DFT results

With SG4, we obtain for Sb2AlNAs2 (P3m1) a cell volume (6 atoms) of 133.1 Å³.
With r2SCAN+rVV10, we obtain for V3Ga2S6 (P-3) a cell volume (Z = 1) of 187.3 Å³.
Calculations on B3N2P (Fmm2) with GFN1-xTB (tight binding) yield a cell volume of 278.4 Å³ and a number of formula units Z of 4.
Calculations on MnPt6Zn5 (Cmmm) with r2SCAN (remark: not the ground state) yield a cell volume of 342.5 Å³ and a number of formula units Z of 2.
With PET-OMat-S (machine-learned potential), we obtain for GaIn3S6 (R3) a cell volume (hexagonal axes) of 655.3 Å³ and a number of formula units Z of 3.
Calculations on rutile WO2 (P4_2/mnm) with PET-OMAD-S (machine-learned potential) yield a cell volume (6 atoms) of 65.87 Å³.
With MACE-MPA-0 (machine-learned potential), we obtain for VTl3Se2S2 (Fmm2) a cell volume of 912.1 Å³ and a number of atoms in the cell of 32.
Calculations on MgAlGaSnAs4 (I-4) with HSE06 yield a cell volume (16 atoms) of 402.7 Å³ and a volume per atom of 25.17 Å³.
With LDA, we obtain for Ag4NiAu (P4/mmm) a cell volume (Z = 1) of 90.59 Å³.
Calculations on PdNiSi2 (Pmm2) with r2SCAN+rVV10+SOC yield a cell volume of 50.79 Å³ and a number of atoms in the cell of 4.
Calculations on Zn6HfY5 (Immm) with PET-MAD-S 1.6 (machine-learned potential) yield a cell volume of 521.8 Å³, a number of formula units Z of 2 and a volume per atom of 21.74 Å³.
With r2SCAN+U, we obtain for TaTiFeO6 (C2/m) a cell volume of 436.0 Å³ and a number of formula units Z of 4.
With PBEsol, we obtain for beta-quartz SiO2 a cell volume of 126.3 Å³ and a number of atoms in the cell of 9.
Calculations on YAsS (Pnma) with r2SCAN yield a cell volume of 249.8 Å³, a number of formula units Z of 4 and a volume per atom of 20.82 Å³.
Calculations on USn (P4/mmm) with PBEsol yield a cell volume of 45.09 Å³ and a number of formula units Z of 1.
With PBEsol, we obtain for Al2CoNi2Nb (Pmma) a cell volume (Z = 2) of 147.9 Å³ and a volume per atom of 12.33 Å³.
Calculations on TiHfN2S (I4mm) with HSE06 yield a cell volume of 182.1 Å³, a number of atoms in the cell of 10 and a volume per atom of 18.21 Å³.
Calculations on PbCdPt3Ca3 (R-3m) with PBE yield a cell volume (hexagonal axes) of 567.8 Å³ and a number of atoms in the cell of 24.
Calculations on Ag2GeO3 (P2_12_12_1) with r2SCAN yield a cell volume of 343.7 Å³ and a number of atoms in the cell of 24.
With r2SCAN, we obtain for GaSrSiH (P3m1) a cell volume (Z = 1) of 75.64 Å³.
Calculations on RhNiMo (Imm2) with r2SCAN yield a cell volume of 79.20 Å³ and a number of atoms in the cell of 6.
Calculations on GaAlAg2S4 (I-4) with r2SCAN+D3(BJ)-ATM yield a cell volume of 337.8 Å³, a number of formula units Z of 2 and a volume per atom of 21.11 Å³.
Calculations on Rh5Ta3 (Cmmm) with r2SCAN yield a cell volume of 243.2 Å³ and a number of formula units Z of 2.
Calculations on Ga2InNSb2 (Imm2) with PBEsol yield a cell volume of 278.3 Å³ and a number of atoms in the cell of 12.
Calculations on GaInZnAs2S (Cm) with r2SCAN yield a cell volume of 282.7 Å³, a number of formula units Z of 2 and a volume per atom of 23.56 Å³.
Calculations on InZnAuSc (F-43m) with r2SCAN yield a cell volume (Z = 4) of 296.2 Å³.
Calculations on LiAgGa2S4 (I-42m) with HSE06 yield a cell volume (Z = 2) of 331.8 Å³.
With HSE06, we obtain for Li3PSe4 (I-42m) a cell volume (Z = 2) of 368.2 Å³ and a volume per atom of 23.01 Å³.
With HSE06, we obtain for TlNa2SbO4 (I-42m) a cell volume (Z = 2) of 276.7 Å³.
Calculations on CuSe (Cmcm) with r2SCAN yield a cell volume (Z = 12) of 471.6 Å³ and a volume per atom of 19.65 Å³.
Calculations on RuNb2Ta2 (I4/mmm) with r2SCAN yield a cell volume (Z = 2) of 169.8 Å³.
With LDA, we obtain for SbS (P-3m1) a cell volume of 286.7 Å³ and a number of atoms in the cell of 12.